manganese iron boride Mn2FeB2 [P4/mbm, No. 127], (100) surface plane, outermost layer a half-occupied layer of Fe, subsurface B
functional: DFT (r2SCAN)
sphere-integrated magnetic moment of the topmost iron atoms: 2.75 μB

cerium tungsten carbide Ce2WC2 [P4_2/mnm, No. 136], (001) surface plane, outermost layer 2 Ce, subsurface C
functional: DFT (r2SCAN)
sphere-integrated magnetic moment of the topmost cerium atoms: 0.85 μB

full-Heusler Ni2MnSb, (100) surface plane, outermost layer a half-occupied layer of MnSb, subsurface 2 Ni
functional: DFT (r2SCAN)
sphere-integrated magnetic moment of the topmost manganese atoms: 4.04 μB

calcium copper fluoride CaCuF4 [I4/mcm, No. 140], (001) surface plane, outermost layer a half-occupied layer of Cu, subsurface 2 F
functional: DFT (r2SCAN)
sphere-integrated magnetic moment of the topmost copper atoms: 0.73 μB

KNaEuNbO5 [P4/nmm, No. 129], (001) surface plane, outermost layer a half-occupied layer of K, subsurface O
functional: DFT (r2SCAN)
sphere-integrated magnetic moment of the topmost europium atoms: 6.04 μB

pyrochlore Er2Mn2O7, (211) surface plane, outermost layer a half-occupied layer of ErMn, subsurface 2 O
functional: r²SCAN+U
remark: 4f moments left out
sphere-integrated magnetic moment of the topmost manganese atoms: 3.12 μB

barium platinum oxide Ba3Pt2O7 [Cc, No. 9], (010) surface plane, outermost layer 3 O, subsurface Ba3Pt3O2
functional: DFT (r2SCAN)
sphere-integrated magnetic moment of the topmost platinum atoms: 0.08 μB

copper titanium oxide Cu2Ti3O8 [C2/m, No. 12], (111) surface plane, outermost layer O, subsurface CuTiO2
functional: DFT (r2SCAN)
sphere-integrated magnetic moment of the topmost copper atoms: 0.64 μB

yttrium cobalt germanide YCo2Ge2 [I4/mmm, No. 139], (103) surface plane, outermost layer Co, subsurface Ge
functional: DFT (r2SCAN)
sphere-integrated magnetic moment of the topmost cobalt atoms: 1.73 μB

Zr2V3Ru intermetallic [P6_3/mmc, No. 194], (10-11) surface plane, outermost layer a half-occupied layer of Ru, subsurface ZrV
functional: DFT (r2SCAN)
sphere-integrated magnetic moment of the topmost vanadium atoms: 2.16 μB

magnesium iron aluminum oxide MgFeAlO4 [P4_122, No. 91], (100) surface plane, outermost layer a half-occupied layer of Fe, subsurface 2 O
functional: r²SCAN+U
sphere-integrated magnetic moment of the topmost iron atoms: 3.63 μB

silver zinc fluoride Ag2Zn2F7 [Fd-3m, No. 227], (110) surface plane, outermost layer a half-occupied layer of F, subsurface a half-occupied layer of AgZn, a half-occupied layer of F and AgZnF3
functional: DFT (r2SCAN)
sphere-integrated magnetic moment of the topmost silver atoms: 0.14 μB

NaYbS2 [R-3m], (0001) surface, ending in half a plane of Na over S
functional: DFT (r2SCAN)
sphere-integrated magnetic moment of the topmost ytterbium atoms: 0.75 μB

GeVO4 [Cmmm, No. 65], (100) surface plane, outermost layer O, subsurface GeVO2
functional: r²SCAN+U
sphere-integrated magnetic moment of the topmost vanadium atoms: 0.69 μB

yttrium ruthenium oxide Y5Ru2O12 [C2/m, No. 12], (11-2) surface plane, outermost layer O, subsurface RuO4
functional: DFT (r2SCAN)
sphere-integrated magnetic moment of the topmost ruthenium atoms: 1.31 μB

BaMo(PO4)2 [P-1, No. 2], (110) surface plane, outermost layer O, subsurface O
functional: r²SCAN+U
sphere-integrated magnetic moment of the topmost molybdenum atoms: 1.10 μB

ScTi2 intermetallic [Cmcm, No. 63], (110) surface plane, outermost layer Ti, subsurface Sc
functional: DFT (r2SCAN)
sphere-integrated magnetic moment of the topmost titanium atoms: 1.05 μB

barium iron fluoride BaFeF4 [Cmc2_1, No. 36], (110) surface plane, outermost layer F, subsurface Ba
functional: r²SCAN+U
sphere-integrated magnetic moment of the topmost iron atoms: 3.37 μB

GaVO2 [R-3m], (0001) surface, ending in half a plane of Ga over O
functional: DFT (r2SCAN)
sphere-integrated magnetic moment of the topmost vanadium atoms: 1.33 μB

CaFeO3 [Pnma], (100) surface, ending in 2 O over Ca
functional: DFT (r2SCAN)
sphere-integrated magnetic moment of the topmost iron atoms: 2.84 μB

double perovskite LiSm2OsO6, (010) surface plane, outermost layer O, subsurface O
functional: DFT (r2SCAN)
remark: 4f moments left out
sphere-integrated magnetic moment of the topmost osmium atoms: 1.17 μB

strontium ruthenium oxide SrRu2O8 [R-3, No. 148], (01-12) surface plane, outermost layer O, subsurface O, Ru, O, O and Sr
functional: DFT (r2SCAN)
sphere-integrated magnetic moment of the topmost ruthenium atoms: 0.22 μB

manganese tetraborate [Cmcm, No. 63], (100) surface plane, outermost layer O, subsurface B
functional: r²SCAN+U
sphere-integrated magnetic moment of the topmost manganese atoms: 4.19 μB

Ba2FeTaO6 [Fm-3m], (110) surface, ending in half a plane of O over Ba2FeTaO2
functional: r²SCAN+U
sphere-integrated magnetic moment of the topmost iron atoms: 3.70 μB

C22H24CuN4O4 [P-1, No. 2], (111) surface plane, outermost layer a half-occupied layer of H, subsurface a half-occupied layer of H and H
functional: r²SCAN+rVV10
sphere-integrated magnetic moment of the topmost copper atoms: 0.63 μB

beta-chromium phosphate [Cmcm, No. 63], (010) surface plane, outermost layer a half-occupied layer of Cr, subsurface 2 O
functional: r²SCAN+U
sphere-integrated magnetic moment of the topmost chromium atoms: 2.34 μB

C8H2Cu2O6 [R-3], (02-21) surface, ending in O over 2 O (out of HCO2), HC (out of HCO2) and Cu
functional: r²SCAN+rVV10
sphere-integrated magnetic moment of the topmost copper atoms: 0.58 μB

barium niobium tungsten oxide Ba2NbWO6 [Fm-3m, No. 225], (110) surface plane, outermost layer a half-occupied layer of O, subsurface Ba2NbWO2
functional: r²SCAN+U
sphere-integrated magnetic moment of the topmost tungsten atoms: 0.94 μB

lanthanum cobalt gallium carbide La2Co2Ga2C [C2/m, No. 12], (100) surface plane, outermost layer Ga (out of CoGa), subsurface Co (out of CoGa) and La
functional: DFT (r2SCAN)
sphere-integrated magnetic moment of the topmost cobalt atoms: 0.78 μB

Cs2KMoF6 [Fm-3m], (110) surface, ending in 2 F over Cs2KMoF2
functional: r²SCAN+U
sphere-integrated magnetic moment of the topmost molybdenum atoms: 1.70 μB

Ag2FeGeSe4 [Pmn2_1, No. 31], (010) surface plane, outermost layer Ag2Se2, subsurface FeGeSe
functional: DFT (r2SCAN)
sphere-integrated magnetic moment of the topmost iron atoms: 3.32 μB

TiMnSi2 [Pbam], (010) surface, ending in half a plane of Mn over 2 Ti
functional: DFT (r2SCAN)
sphere-integrated magnetic moment of the topmost manganese atoms: 3.69 μB